{"formula": "orthorhombic YbOsB4", "sg": "Pbam", "xc": "r2SCAN", "volume of the unit cell (Z = 4) [Å³]": 239.3, "volume per atom [Å³]": 9.970}
{"formula": "LiGdZn2Ge2", "sg": "P63/mmc", "xc": "r2SCAN", "unit-cell volume (12 atoms) [Å³]": 214.0}
{"formula": "monoclinic Rh5NiIn6", "sg": "P2/m", "xc": "PBEsol", "cell volume V [Å³]": 192.6, "number of formula units Z": 1, "volume per atom [Å³]": 16.05}
{"formula": "rhombohedral MgCd4S3Se2", "sg": "R3m", "xc": "MACE-MPA-0 (machine-learned potential)", "unit-cell volume (hexagonal axes, 30 atoms) [Å³]": 814.3, "volume per atom [Å³]": 27.14}
{"formula": "tetragonal ZrCd3", "sg": "I4/mmm", "xc": "PET-OMAD-S (machine-learned potential)", "unit-cell volume [Å³]": 327.1, "number of atoms in the cell": 16}
{"formula": "rhombohedral Pr4Ni2InB6", "sg": "R-3m", "xc": "r2SCAN", "unit-cell volume (hexagonal axes) [Å³]": 610.4, "number of formula units Z": 3, "volume per atom [Å³]": 15.65}
{"formula": "CsKCaSi4", "sg": "P21/m", "xc": "r2SCAN", "volume of the conventional unit cell (Z = 2) [Å³]": 418.7, "volume per atom [Å³]": 29.91}
{"formula": "trigonal Al4PAs3", "sg": "P3m1", "xc": "LDA", "unit cell volume (8 atoms) [Å³]": 174.3}
{"formula": "monoclinic Ag2AlGaS4", "sg": "C2", "xc": "PBEsol", "remark": "doubtful: it relaxed to a cell whose proportions differ from the given one's by over 8%", "cell volume V [Å³]": 332.7, "number of formula units Z": 2}
{"formula": "monoclinic Cd6S5Te", "sg": "Cm", "xc": "PBEsol", "cell volume V (24 atoms) [Å³]": 626.9}
{"formula": "half-Heusler TiNiSb", "xc": "r2SCAN", "unit cell volume (12 atoms) [Å³]": 206.5}
{"formula": "tetragonal YNiInSi2", "sg": "I-4m2", "xc": "PBEsol", "conventional cell volume [Å³]": 171.7, "number of atoms in the cell": 10}
{"formula": "La2AuRuO6", "sg": "Pnnm", "xc": "r2SCAN", "unit-cell volume [Å³]": 303.4, "number of formula units Z": 2}
{"formula": "monoclinic YGaAl2N4", "sg": "C2/m", "xc": "LDA", "unit cell volume (Z = 2) [Å³]": 159.8, "volume per atom [Å³]": 9.987}
{"formula": "ε-Cu3Sn", "sg": "Pmmn", "xc": "PET-OMAD-S (machine-learned potential)", "volume of the unit cell [Å³]": 110.3, "number of formula units Z": 2}
{"formula": "tetragonal Ag2In4Sn", "sg": "I4mm", "xc": "PBEsol", "unit cell volume (Z = 2) [Å³]": 318.7}